Calculated properties

With rev-vdW-DF2, we obtain for rhombohedral Li2Zn (space group R3m) a cell volume (hexagonal axes) of 153.2 Å³ and a number of atoms in the cell of 9. With r²SCAN, we obtain for rhombohedral Ni2GaSi3 (space group R3m) a cell volume (hexagonal axes) of 239.4 Å³ and a number of atoms in the cell of 18. Calculations on tetragonal ordered Cs0.5Rb1.5Se (space group P-4m2) with GGA-PBEsol yield a cell volume of 259.9 Å³ and a number of atoms in the cell of 6. Calculations on trigonal ScPd2Ga2 (space group P-3m1) with HSE yield a cell volume of 88.27 Å³, a number of atoms in the cell of 5 and a volume per atom of 17.65 Å³.